DFT results

Within r2SCAN+rVV10, LiMgMnIn13GaAs16 in C2, no. 5 is found to have a conventional cell volume (Z = 2) of 1762 Å³ and a volume per atom of 26.69 Å³.
Pd3Au in I4/mmm, no. 139 was studied in EAM (force field), where its volume of the unit cell (8 atoms) equals 122.2 Å³.
Within PET-OMAD-S (machine-learned potential), AuZn2Ga in R3m, no. 160 is found to have a unit-cell volume (hexagonal axes) of 204.8 Å³, a number of formula units Z of 3 and a volume per atom of 17.07 Å³.
As2SeS2 in P21, no. 4 was studied in r2SCAN+rVV10, where its unit cell volume (10 atoms) equals 254.3 Å³.
SrCaHfTaO6 in I-4, no. 82 was studied in MACE-MPA-0 (machine-learned potential), where its unit-cell volume equals 265.4 Å³ and its number of atoms in the cell equals 20.
InTe in R3m was studied in MACE-MPA-0+D3(BJ) (machine-learned potential), where its unit-cell volume (hexagonal axes, 12 atoms) equals 422.7 Å³ and its volume per atom equals 35.23 Å³.
HfZr2TaO8 in Amm2 was studied in SevenNet-l3i5 (machine-learned potential), where its unit-cell volume (24 atoms) equals 273.0 Å³ and its volume per atom equals 11.37 Å³.
Within r2SCAN+rVV10, Cu3MoI3Cl3 in R-3, no. 148 is found to have a conventional cell volume (hexagonal axes, Z = 6) of 1670 Å³.
GdSeO3Cl in Pnma, no. 62 was studied in r2SCAN meta-GGA, where its cell volume V (24 atoms) equals 460.4 Å³.
Within SevenNet-l3i5 (machine-learned potential), Sr2Ni2As2N in C2/m, no. 12 is found to have a volume of the unit cell of 278.4 Å³, a number of atoms in the cell of 14 and a volume per atom of 19.88 Å³.
Within r2SCAN+rVV10, LuAgTe2 in Cc, no. 9 is found to have a unit cell volume of 443.8 Å³, a number of formula units Z of 4 and a volume per atom of 27.74 Å³.
TaP in Fm-3m was studied in optB88-vdW, where its volume of the conventional unit cell equals 130.5 Å³, its number of formula units Z equals 4 and its volume per atom equals 16.31 Å³.
Ac2NiTcO6 in P21/c was studied in r2SCAN+U, where its volume of the conventional unit cell equals 260.2 Å³ and its number of formula units Z equals 2.
Within optB88-vdW, Al3B5N4As4 in Cm, no. 8 is found to have a unit-cell volume of 458.2 Å³, a number of formula units Z of 2 and a volume per atom of 14.32 Å³.
Within HSE06+D3, Ba5O4(OH)2 in P-3m1 is found to have a unit cell volume (Z = 1) of 238.9 Å³.
Within GGA-PBEsol, Ga2Al5P7 in R3m, no. 160 is found to have a unit cell volume (hexagonal axes) of 855.3 Å³ and a number of atoms in the cell of 42.